First-principles data

r2SCAN+U gives K3UI2Br6 (C2/m) an occupation n_3p per K atom of 6.0, a K 3p-band center vs. VBM (occupied states) of -12.82 eV, an occupation n_6d per U atom of 2.5, an occupation n_5f per U atom of 2.7, a U 5f-band center vs. VBM (occupied states) of -1.84 eV and an occupation n_5p per I atom of 5.7.

r2SCAN+rVV10 shifted to the HSE06 gap gives K2 Np1 Pu1 S4 (P2/m) a calculated energy difference ΔE (absorption onset minus band gap) of 0.14 eV, an E_onset (direct absorption, α = 10/μm) of 1.87 eV, a direct-transition absorption coefficient α(589 nm) of 17 per μm and an ideal PCE at 0.5 μm absorber thickness (direct transitions only) of 28.1 %.

PBEsol predicts that NbW3Mo (Fmm2) (+2% uniaxial strain along [010]) has a density of electronic states g(E) within roughly 0.2 eV on either side of the Fermi level of 0.456 states/eV per atom and a uniaxial normal stress (compression negative) of 6.219 GPa.

HSE06 predicts that Cu1 Se1 Si1 (P-3m1) has a calculated electronic band gap of 0.0 eV.

r2SCAN gives Mn1 Ni4 Zn3 (R-3m) a 450 nm reflectance of 46 %, a 550 nm reflectance of 55 %, a 633 nm reflectance of 57 % and a 650 nm reflectance of 57 %.

r2SCAN gives As2 Co2 Eu1 (I4/mmm) a spin polarization of the density of states at the Fermi level of 27 %.

r2SCAN gives a (010)-oriented surface of Cu4 La3 Ru2 (C2/m) (8.4 Å film) an electron work function of 3.3 eV.

r2SCAN predicts that Fe2ZrSi (Fm-3m) has an average volume per atom of 13 Å³ per atom.

r2SCAN+rVV10 predicts that RbK2OsO4 (I-4m2) has a ΔEf of -1.5 eV per atom.

HISS predicts that As3 Ca7 O2 (I4/mmm) has a density of electronic states g(E) within roughly 0.4 eV on either side of the Fermi level of 0.320 states/eV per atom.

r2SCAN predicts that Ga2 Mg1 Pt1 (Cmcm) has a real part of the dielectric function at 633 nm of -8.7 and an ε″(633 nm) of 14.

HSE06 gives indium metaphosphate (Cc) a total magnetic moment per atom of 0.0 Bohr magnetons per atom.

r2SCAN+rVV10 predicts that WHf3Se8 (P-6m2) has a minimum optical phonon frequency ω_min at the Γ point (imaginary modes negative) of 11.42 1/cm.

r2SCAN with spin–orbit coupling gives electrons in Na2AuSb (Cmcm) (remark: The undoped crystal's own electrons and holes change the coefficient by 10 μV/K or more up to 10¹⁸ per cm³ at 600 K and up to 10¹⁹ at 900 K, and the second set's often at heavier doping and lower temperature too. Those values hang on the gap, and on giving electrons and holes the same relaxation time. r2SCAN usually makes a gap too narrow. HSE06 gives these bands a gap of 0.53 eV) a thermoelectric power at 900 K and a carrier density of 1e+18 cm⁻³ of -74 μV K⁻¹, a thermoelectric power at 900 K and a carrier density of 1e+19 cm⁻³ of -198 μV K⁻¹, a thermoelectric power at 900 K and a carrier density of 1e+20 cm⁻³ of -185 μV K⁻¹ and a thermoelectric power at 900 K and a carrier density of 1e+21 cm⁻³ of -71 μV K⁻¹.

r2SCAN+U gives Cu3 F6 Na1 (Cmmm) an avg. Bader vol. (Na) of 8.7 Å^3, an avg. Bader vol. (Cu) of 11.0 Å^3 and an avg. Bader vol. (F) of 13.6 Å^3.

r2SCAN gives Y6N5 (C2/m) a one-dimensional rms displacement of Y atoms at 298 K of 0.060 Å and a one-dimensional rms displacement of N atoms at 298 K of 0.072 Å.